Simulation summary

According to r²SCAN+U, MgFe2O4 [Fd-3m] has a unit cell volume (56 atoms) of 607.0 Å³.
According to LDA, Cs2Ga2Br3F3 [R3m] has a volume of the unit cell (hexagonal axes, 30 atoms) of 718.8 Å³.